With AFQMC on the volume (with the RPA's size correction), we obtain for potassium hexafluoroantimonate (Fm-3m) an AFQMC equilibrium volume of 22.66 Å³ per atom and a relative change in cell volume on going from DFT to auxiliary-field QMC of -2.2 %.